We ran a learned potential, harmonic, at constant volume, on a structure that the potential relaxed and DFT didn't on ScPd2Si2 in I4/mmm (element: Sc) and found that its constant-volume heat capacity C_V at 298 K (MLIP, harmonic approximation) is 112.5 J/(mol K). When NaAgSc2O4 in P-3m1, No. 164 is calculated with a learned potential, harmonic, at constant volume, on a structure that the potential relaxed and DFT didn't, the constant-volume heat capacity C_V at 298 K (MLIP, harmonic approximation) is 157.6 J/(mol K). We ran a learned potential, harmonic, at constant volume, on a structure that the potential relaxed and DFT didn't on Y2Ni2I in P63/mmc and found that its constant-volume heat capacity C_V at 298 K (MLIP, harmonic approximation) is 120.0 J/(mol K). We ran a learned potential, harmonic, at constant volume, on a structure that the potential relaxed and DFT didn't on Y3Ir in Pnma, No. 62 and found that its constant-volume heat capacity C_V at 298 K (MLIP, harmonic approximation) is 96.8 J/(mol K). We ran a learned potential, harmonic, at constant volume, on a structure that the potential relaxed and DFT didn't on TlCuBe2Te4 in Pc, No. 7 and found that its constant-volume heat capacity C_V at 298 K (MLIP, harmonic approximation) is 180.0 J/(mol K). When LiAlS2 in Pna21, No. 33 is calculated with a learned potential, harmonic, at constant volume, on a structure that the potential relaxed and DFT didn't, the constant-volume heat capacity C_V at 298 K (MLIP, harmonic approximation) is 82.4 J/(mol K). We ran a learned potential, harmonic, at constant volume, on a structure that the potential relaxed and DFT didn't on Cs2BIBr6 in C2/c, No. 15 and found that its constant-volume heat capacity C_V at 298 K (MLIP, harmonic approximation) is 232 J/(mol K). When ZrTiTc in I4mm, No. 107 is calculated with a learned potential, harmonic, at constant volume, on a structure that the potential relaxed and DFT didn't, the constant-volume heat capacity C_V at 298 K (MLIP, harmonic approximation) is 70.5 J/(mol K). When GdAlO3 in R-3c, No. 167 is calculated with a learned potential, harmonic, at constant volume, on a structure that the potential relaxed and DFT didn't, the constant-volume heat capacity C_V at 298 K (MLIP, harmonic approximation) is 90.5 J/(mol K). When Re3SnAs2P4 in I4/mmm, No. 139 (element: Sn) is calculated with a learned potential, harmonic, at constant volume, on a structure that the potential relaxed and DFT didn't, the constant-volume heat capacity C_V at 298 K (MLIP, harmonic approximation) is 221 J/(mol K). When BaMg2As2 in I4/mmm, No. 139 (element: Ba) is calculated with a learned potential, harmonic, at constant volume, on a structure that the potential relaxed and DFT didn't, the constant-volume heat capacity C_V at 298 K (MLIP, harmonic approximation) is 116.5 J/(mol K). When CaCu2Al2 in I4/mmm, No. 139 is calculated with a learned potential, harmonic, at constant volume, on a structure that the potential relaxed and DFT didn't, the constant-volume heat capacity C_V at 298 K (MLIP, harmonic approximation) is 116.0 J/(mol K).